Computed values

Cu3AsSeS3 [Cm] by DFT (r2SCAN) -> molar heat capacity at constant volume at 50 K 59.2 J/(mol K), molar heat capacity at constant volume at 100 K 118.4 J/(mol K), molar heat capacity at constant volume at 200 K 169.6 J/(mol K), molar heat capacity at constant volume at 298 K 184.8 J/(mol K), molar heat capacity at constant volume at 600 K 196.0 J/(mol K), molar heat capacity at constant volume at 1000 K 198.4 J/(mol K)
chalcopyrite BeSnN₂ by DFT (r2SCAN) -> molar heat capacity at constant volume at 50 K 7.2 J/(mol K), molar heat capacity at constant volume at 100 K 19.2 J/(mol K), molar heat capacity at constant volume at 200 K 44.8 J/(mol K), molar heat capacity at constant volume at 298 K 64.8 J/(mol K), molar heat capacity at constant volume at 600 K 88.4 J/(mol K), molar heat capacity at constant volume at 1000 K 95.6 J/(mol K)
Tb₇CoI₁₂ [R-3, No. 148] by r2SCAN+rVV10 -> molar heat capacity at constant volume at 50 K 292 J/(mol K), molar heat capacity at constant volume at 100 K 420 J/(mol K), molar heat capacity at constant volume at 200 K 476 J/(mol K), molar heat capacity at constant volume at 298 K 488 J/(mol K), molar heat capacity at constant volume at 600 K 496 J/(mol K), molar heat capacity at constant volume at 1000 K 498 J/(mol K)
LiSr₃SbO₆ [R-3c, No. 167] by DFT (r2SCAN) -> molar heat capacity at constant volume at 50 K 43 J/(mol K), molar heat capacity at constant volume at 100 K 112 J/(mol K), molar heat capacity at constant volume at 200 K 189 J/(mol K), molar heat capacity at constant volume at 298 K 226 J/(mol K), molar heat capacity at constant volume at 600 K 260 J/(mol K), molar heat capacity at constant volume at 1000 K 268 J/(mol K)
C8H6O2N2S4 [P-1] by r2SCAN+rVV10 -> molar heat capacity at constant volume at 50 K 59 J/(mol K), molar heat capacity at constant volume at 100 K 117 J/(mol K), molar heat capacity at constant volume at 200 K 198 J/(mol K), molar heat capacity at constant volume at 298 K 255 J/(mol K), molar heat capacity at constant volume at 600 K 378 J/(mol K), molar heat capacity at constant volume at 1000 K 453 J/(mol K)
LaBiO₄ [P2₁/c, No. 14] by DFT (r2SCAN) -> molar heat capacity at constant volume at 50 K 25.2 J/(mol K), molar heat capacity at constant volume at 100 K 59.4 J/(mol K), molar heat capacity at constant volume at 200 K 102.0 J/(mol K), molar heat capacity at constant volume at 298 K 122.4 J/(mol K), molar heat capacity at constant volume at 600 K 141.6 J/(mol K), molar heat capacity at constant volume at 1000 K 146.4 J/(mol K)
Ca₂GaVO₆ [P2₁/c, No. 14] by DFT (r2SCAN) -> molar heat capacity at constant volume at 50 K 21 J/(mol K), molar heat capacity at constant volume at 100 K 75 J/(mol K), molar heat capacity at constant volume at 200 K 155 J/(mol K), molar heat capacity at constant volume at 298 K 194 J/(mol K), molar heat capacity at constant volume at 600 K 233 J/(mol K), molar heat capacity at constant volume at 1000 K 243 J/(mol K)
Ca₆RuO₈ [Fm-3m, No. 225] by DFT (r2SCAN) -> molar heat capacity at constant volume at 50 K 27 J/(mol K), molar heat capacity at constant volume at 100 K 111 J/(mol K), molar heat capacity at constant volume at 200 K 246 J/(mol K), molar heat capacity at constant volume at 298 K 304 J/(mol K), molar heat capacity at constant volume at 600 K 354 J/(mol K), molar heat capacity at constant volume at 1000 K 368 J/(mol K)
Ga2Ti2O7 [P21/c] by DFT (r2SCAN) -> molar heat capacity at constant volume at 50 K 32 J/(mol K), molar heat capacity at constant volume at 100 K 82 J/(mol K), molar heat capacity at constant volume at 200 K 157 J/(mol K), molar heat capacity at constant volume at 298 K 200 J/(mol K), molar heat capacity at constant volume at 600 K 250 J/(mol K), molar heat capacity at constant volume at 1000 K 265 J/(mol K)
L12 MnNi3 [Pm-3m] by DFT (r2SCAN) -> molar heat capacity at constant volume at 50 K 12.8 J/(mol K), molar heat capacity at constant volume at 100 K 49.2 J/(mol K), molar heat capacity at constant volume at 200 K 81.6 J/(mol K), molar heat capacity at constant volume at 298 K 91.2 J/(mol K), molar heat capacity at constant volume at 600 K 97.6 J/(mol K), molar heat capacity at constant volume at 1000 K 98.8 J/(mol K)
K₂Cd₂OSe₂ [C2/m, No. 12] by r2SCAN+rVV10 -> molar heat capacity at constant volume at 50 K 74.2 J/(mol K), molar heat capacity at constant volume at 100 K 128.8 J/(mol K), molar heat capacity at constant volume at 200 K 157.5 J/(mol K), molar heat capacity at constant volume at 298 K 165.2 J/(mol K), molar heat capacity at constant volume at 600 K 172.2 J/(mol K), molar heat capacity at constant volume at 1000 K 173.6 J/(mol K)
zinc-blende CdSe [F-43m, No. 216] by r2SCAN+rVV10 -> molar heat capacity at constant volume at 50 K 22.2 J/(mol K), molar heat capacity at constant volume at 100 K 37.2 J/(mol K), molar heat capacity at constant volume at 200 K 46.0 J/(mol K), molar heat capacity at constant volume at 298 K 48.0 J/(mol K), molar heat capacity at constant volume at 600 K 49.4 J/(mol K), molar heat capacity at constant volume at 1000 K 49.8 J/(mol K) [experiment: CdSe (hexagonal, point group 6mm, P63mc): heat capacity = 49.4 J/(mol K) (single crystal, 298 K)]